crystal  symmetry  system  theory  remark  lowest plasmon energy ħω_p (highest-conductivity or averaged polarization) [eV]
La4Ta4W5O27  P-3c1, No. 165  wavelength: 633, thickness: 10  r²SCAN, for the best-conducting or the mean polarisation  -  2.19
Ta6W5Fe  Immm, No. 71  -  r²SCAN, for the best-conducting or the mean polarisation  above a zero of ε1 at 2.26 eV that is too damped to count  23.91